vdW-DF-C09 gives Ca2Co3Au (R-3m) a cell volume (hexagonal axes) of 291.0 Å³, a number of formula units Z of 3 and a volume per atom of 16.16 Å³.